LiZn2AlTe4 [Pnma]
functional: r2SCAN+rVV10
total magnetic moment: 0.00 μB/formula unit

ScVGe [P4/nmm]
functional: r²SCAN
remark: the magnetic order is undecided
total moment μ_tot: 0.6 μB per formula unit